Calculated properties

Crystal, Symmetry, System, Method, Energy relative to the FM-initialized state [meV per Mn atom]
BiCl6KMn, P312, no spin, PBEsol, 2215
Na2MnF6, P-31m, no spin, r2SCAN+rVV10, 3021